First-principles data

According to LDA+SOC, MnAu6Li (No. 12) has a near-Fermi-level density of states (DOS, window half-width ≈ 0.2 eV) of 0.361 states/eV per atom, a maximum atom-resolved spin moment of 3.792 Bohr magnetons and a maximum absolute m_orb over all atomic sites of 0.017 Bohr magnetons. At the GGA-PBEsol level, Sr2Fe2OS2Cl2 (No. 139) (+2% uniaxial strain along [001]) shows a near-Fermi-level density of states (DOS, window half-width ≈ 0.2 eV) of 0.399 states/eV per atom, a degree of spin polarisation around EF of -69.81 %, a maximum atom-resolved spin moment of 3.353 Bohr magnetons, an E_strain of 1.834 meV/atom and a tension-positive uniaxial stress of 1.625 GPa. According to r²SCAN, a (010) slab of Sc2FeSi2 (No. 12) (7.9 Å film) has a near-Fermi-level density of states (DOS, window half-width ≈ 0.2 eV) of 0.645 states/eV per atom, a degree of spin polarisation around EF of -26.34 % and a maximum atom-resolved spin moment of 2.544 Bohr magnetons. At the GGA-PBEsol level, CaCuO2 (No. 65) (at 16 GPa) shows a near-Fermi-level density of states (DOS, window half-width ≈ 0.2 eV) of 0.257 states/eV per atom. According to r²SCAN, LuScZnIn (No. 139) (-1.5% biaxial strain in the (110) plane) has a near-Fermi-level density of states (DOS, window half-width ≈ 0.2 eV) of 0.618 states/eV per atom, an E_strain of 2.580 meV/atom and a mean biaxial stress (tension positive) of -1.350 GPa. According to GGA-PBEsol, Al2TaC2 (Immm) (at 1.5 GPa) has a near-Fermi-level density of states (DOS, window half-width ≈ 0.2 eV) of 0.392 states/eV per atom. According to HLE17, Ti2SnSe6 (No. 162) (at 2 GPa) has a near-Fermi-level density of states (DOS, window half-width ≈ 0.2 eV) of 0.249 states/eV per atom. According to r²SCAN, LiCu6Ge (P-6m2) has a near-Fermi-level density of states (DOS, window half-width ≈ 0.2 eV) of 0.263 states/eV per atom. According to r²SCAN, a (110) slab of face-centered cubic Zr (11.0 Å film) has a near-Fermi-level density of states (DOS, window half-width ≈ 0.2 eV) of 1.404 states/eV per atom. At the vdW-DF3-opt2 level, NbMo (No. 129) shows a near-Fermi-level density of states (DOS, window half-width ≈ 0.2 eV) of 0.645 states/eV per atom. According to HSE, VIrRhCo (Pmmm) (at 4 GPa) has a near-Fermi-level density of states (DOS, window half-width ≈ 0.2 eV) of 0.336 states/eV per atom and a Fermi velocity averaged over the Fermi surface of 5.774 10⁵ m/s. At the r²SCAN level, VSe (No. 194) (-1.2% biaxial strain in the (10-10) plane) (remark: not the ground state) shows a near-Fermi-level density of states (DOS, window half-width ≈ 0.2 eV) of 0.128 states/eV per atom, a degree of spin polarisation around EF of 24.57 %, a maximum atom-resolved spin moment of 2.696 Bohr magnetons and a mean biaxial stress (tension positive) of -1.735 GPa.